Computed values

formula	symmetry	case	theory	result
HfAuMn	I4mm, no. 107	on the lattice of HfPdMn	PBEsol+DMFT	largest lasting magnetic moment of any d shell in the paramagnetic regime 2.767 μB; maximum instantaneous local moment of a d shell 3.114 μB
Mn2HfGe4O12	P4/nbm, no. 125	-	r²SCAN+U	nearest-neighbour Ge–O distance 1.73 angstrom; nearest-neighbour Mn–O distance 2.12 angstrom; nearest-neighbour Hf–O distance 2.20 angstrom
Hf2CrNi9	P4/mmm	-	r²SCAN+SOC	magnetocrystalline anisotropy constant -0.51 MJ/m³; magnetic anisotropy energy (MAE) -0.46 meV per magnetic atom; μ₀M_spin 0.20 T
C18H14N4OS	P21, no. 4	-	r²SCAN+rVV10	⟨q_Bader⟩(C) 0.24 e; ⟨q_Bader⟩(H) 0.08 e; ⟨q_Bader⟩(O) -1.22 e; ⟨q_Bader⟩(N) -1.09 e; ⟨q_Bader⟩(S) 0.10 e
Ti7Al4Bi2	P21/m	-	r²SCAN	ρ_calc 5.80 g/cm3; cohesive energy E_c 4.32 eV atom⁻¹; Fermi-level density of states 0.538 per eV per atom
SrMnNpO5	P-1, no. 2	-	r²SCAN+U	volume per atom 15.2 A^3/atom
inverse spinel MgFe2O4	Imma, no. 74	(110) surface, terminated by half a layer of Fe, with MgFeO4 beneath	r²SCAN+U	energy of occupied surface states above the valence band maximum 0.23 eV; energy of the lowest unoccupied surface state below the CBM 0.72 eV; half the trace of the surface stress tensor (tensile positive) 0.7 N/m
PdCu2	I4/mmm, no. 139	(001) surface, 13.4 Å film	r²SCAN	electron work function 4.41 eV